Computed values

Formula  Symmetry  Theory  Unit cell volume [Å³]  Number of formula units Z
SrCaSe4 (strontium calcium selenide)  #74  SevenNet-l3i5 (machine-learned potential)  1378  8